Calculated properties

Crystal, Symmetry, Method, Result
RbNa2AlH6, R3, r²SCAN, m_n* parallel to the (001) plane 0.54 m_e; effective electron mass in the c direction 0.49 m_e
Cs2SrV2O7, C2/c, r²SCAN, electron effective mass at 16° from the c axis 3.6 m_e; electron effective mass m* along a direction tilted 16° from the reciprocal axis a* 5.5 m_e; m_e* along b 18 m_e
Tl2RuBr6, C2/m, r2SCAN+rVV10, electron effective mass m* along a direction tilted 4° from the reciprocal axis a* 3.7 m_e; m_e* along b 4.8 m_e; electron effective mass at 4° from the c axis 6.0 m_e
CsTl2PbBr5, Immm, r2SCAN+rVV10, electron effective mass along a 0.14 m_e; m_e* along b 0.94 m_e; effective electron mass in the c direction 1.5 m_e